Task: estimate the r2SCAN result for brannerite-type ZnV2O6 [C2/m].
Answer: theoretical slope of Eg versus the natural logarithm of volume 3.29 eV and theoretical volume deformation potential of the minimum direct band gap 2.99 eV